Simulation summary

r2SCAN gives Gd3CuO6 [P-1] an energy of the first peak relative to the first inflection point of 0.4 eV.